First-principles data

formula & space group & theory & magnetic moment [μ_B/atom] \\
\hline
BiPuCl6 & R-3 & r2SCAN+rVV10 & 0.62 \\